Simulation summary

r²SCAN run on Sr2Cu4Ge3Sb (P-4m2) finished: atomic volume = 19.4 A^3/atom